Calculations on the Ba-Ag-In compound BaAg4In4 in P4_2/nmc with r2SCAN yield a mean atomic volume of 25 Å3/atom.
Calculations on the Mg-Ni-Cu compound Mg4NiCu in P4/mcc with r2SCAN+rVV10 yield a mean atomic volume of 17 Å3/atom.
With r2SCAN+rVV10, we obtain for Tl5Sb2Br12 in C2/m a mean atomic volume of 34 Å3/atom.
With SevenNet-0 (machine-learned potential), we obtain for Sc5RuAl4 in P4/mmm a mean atomic volume of 19 Å3/atom.